| Compound | Symmetry | Method | Result |
|---|---|---|---|
| CaCH2Se3Cl | C2/m | DFT-PBEsol | volume of the unit cell (32 atoms) 648.5 Å³; volume per atom 20.26 Å³ |
| PbSiP2 | I-42d | DFT-PBEsol | unit-cell volume 348.5 Å³; number of atoms in the cell 16 |
| SrAgGaGe2 | I-4m2 | OFR2 | unit cell volume 211.6 Å³; number of atoms in the cell 10 |
| Pt5InAs | P4/mmm | r²SCAN+rVV10 | volume of the conventional unit cell (Z = 1) 113.5 Å³ |
| SiHCl | Pnma | r²SCAN+rVV10 | volume of the conventional unit cell (Z = 4) 257.5 Å³ |
| diamond cubic silicon | Fd-3m | optB88-vdW | conventional cell volume 163.7 Å³; number of atoms in the cell 8; volume per atom 20.46 Å³ |
| Au4Sn3Sb | Pmm2 | PET-OMat-S (machine-learned potential) | volume of the conventional unit cell (Z = 1) 183.6 Å³ |
| ordered Cd0.5Zn0.5Sb | P2_12_12_1 | r²SCAN+rVV10 | volume of the conventional unit cell (16 atoms) 422.4 Å³; volume per atom 26.40 Å³ |